Calculated properties

r²SCAN predicts that Cu$_{5}$AuGe (Cmmm) has a mean net atomic charge of Cu from Bader analysis of 0.12 e, a mean net atomic charge of Au from Bader analysis of -0.57 e and a mean net atomic charge of Ge from Bader analysis of -0.04 e.